{"formula": "trigonal Cr₅S₆", "xc": "PBEsol", "remark": "not the ground state", "volume of the unit cell [Å³]": 320.2, "number of atoms in the cell": 22}
{"formula": "Zn4S3Te", "sg": "Cm", "xc": "PET-MAD-S 1.6 (machine-learned potential)", "volume of the unit cell [Å³]": 347.7, "number of formula units Z": 2}
{"formula": "In₂SMoO₈", "sg": "Cmmm", "xc": "r2SCAN", "volume of the unit cell (24 atoms) [Å³]": 263.9, "volume per atom [Å³]": 10.99}
{"formula": "Mg₅Ni₂Co₃O₉", "sg": "Pmm2", "xc": "r2SCAN", "volume of the unit cell (19 atoms) [Å³]": 177.3}
{"formula": "Mg₁₄InPb", "sg": "P4/mmm", "xc": "r2SCAN", "volume of the unit cell [Å³]": 364.8, "number of atoms in the cell": 16}
{"formula": "In₃GaAl₂Sb₆", "sg": "Pmm2", "xc": "PBEsol", "volume of the unit cell [Å³]": 380.7, "number of atoms in the cell": 12}
{"formula": "In₃SbO₆", "sg": "R-3", "xc": "r2SCAN", "volume of the unit cell (hexagonal axes, Z = 6) [Å³]": 918.0}
{"formula": "SrCa₅Se₆", "sg": "C2/m", "xc": "r2SCAN", "volume of the unit cell [Å³]": 646.2, "number of atoms in the cell": 24}
{"formula": "CsV₂O₅", "sg": "P2₁/c", "xc": "r2SCAN+U", "volume of the unit cell [Å³]": 552.3, "number of atoms in the cell": 32}
{"formula": "Cu₂BeGeSe₃Te", "sg": "Cm", "xc": "r2SCAN", "volume of the unit cell [Å³]": 345.6, "number of atoms in the cell": 16}
{"formula": "Ta₄AsP₇", "sg": "P1", "xc": "PBEsol", "volume of the unit cell [Å³]": 189.9, "number of formula units Z": 1}
{"formula": "Ac₄N₂S₃", "sg": "C2/m", "xc": "r2SCAN", "volume of the unit cell (18 atoms) [Å³]": 508.3}
{"formula": "NdScSb", "sg": "I4/mmm", "xc": "SevenNet-l3i5 (machine-learned potential)", "volume of the unit cell (12 atoms) [Å³]": 331.6}
{"formula": "LaAl₂Ge₂", "sg": "P-3m1", "xc": "PBE", "volume of the unit cell [Å³]": 115.1, "number of formula units Z": 1, "volume per atom [Å³]": 23.02}
{"formula": "CaGa2Te4", "sg": "Cccm", "xc": "r2SCAN", "volume of the unit cell (28 atoms) [Å³]": 895.6, "volume per atom [Å³]": 31.99}
{"formula": "LiMgFe₄P₄", "sg": "Cmmm", "xc": "PBE", "volume of the unit cell [Å³]": 257.6, "number of atoms in the cell": 20}